First-principles data

Q: What does r²SCAN+U give for GaCrTeO6 (P42nm)?
A: The Cr quadrupolar coupling magnitude is 4.40 MHz, the highest ν$_{NQR}$(Cr) is 2.22 MHz, the Te-site V$_{zz}$ is -3.43 ×10²¹ V/m² and the quadrupole asymmetry parameter for tellurium is 0.65.

Task: estimate the r2SCAN meta-GGA result for Ni$_{2}$Ti$_{4}$Zr (No. 65).
Answer: stiffness coefficient c$_{44}$ 37.6 GPa, stiffness coefficient c$_{55}$ 67.1 GPa and stiffness coefficient c$_{66}$ 42.9 GPa

Q: What does GGA-PBEsol give for a (110)-oriented AlZnPdRh surface (No. 99) (slab thickness = 10.7 Å)?
A: The theoretical band gap E$_{g}$ is 0.00 eV.

Q: What does r²SCAN+rVV10 give for Ag$_{3}$TlLi$_{2}$Br$_{6}$ (No. 12)?
A: The theoretical band gap E$_{g}$ is 2.55 eV.

Task: estimate the r2SCAN meta-GGA result for CuNi$_{3}$Co$_{2}$ (No. 123).
Answer: average volume per atom 10.7 Å3/atom

Task: estimate the HSE06 hybrid DFT result for rock-salt magnesium sulphide (No. 225).
Answer: theoretical band gap E$_{g}$ 3.81 eV

Q: What does DD-RSH-CAM give for MoSnY$_{2}$O$_{8}$ (No. 82)?
A: The theoretical band gap E$_{g}$ is 5.41 eV.

Task: estimate the r²SCAN with HSE06 band edges result for interstitial H in Y3Au3Sb4 (I-43d) (in the growth that favours it most).
Answer: E$_{form}$ at the VBM (q = +1) 0.81 eV, E$_{form}$ at the VBM (q = 0) 1.78 eV and E$_{form}$ at the VBM (q = -1) 2.92 eV

Q: What does r2SCAN meta-GGA give for CoLa$_{8}$BaSi$_{6}$O$_{26}$ (No. 143) (remark: the magnetic order is undecided)?
A: The largest site-resolved magnetic moment is 2.64 μ_B, the volume magnetization μ$_{0M}$ is 0.06 T and the energy advantage of parallel spin alignment over the best alternative arrangement is 0.0 meV per magnetic atom.

Q: What does r2SCAN meta-GGA give for ZrV2B4 (Immm)?
A: The Zr 4d PDOS at E$_{F}$ (states/eV/Zr atom) is 0.14, the V 3d PDOS at E$_{F}$ (states/eV/V atom) is 0.50 and the B 2p PDOS at E$_{F}$ (states/eV/B atom) is 0.044.

Q: What does HSE06 hybrid DFT give for Li2AgTcF8 (Cmmm)?
A: The theoretical E$_{g}$ (direct) is 2.21 eV.

Q: What does r2SCAN meta-GGA give for SrAgAs (P63/mmc)?
A: The pressure derivative of the band gap is 63.7 meV/GPa, the theoretical band gap volume deformation potential is -3.30 eV, the theoretical direct band gap deformation potential ∂E$_{g}$,dir/∂ln V is -3.30 eV and the bulk modulus is 51.8 GPa.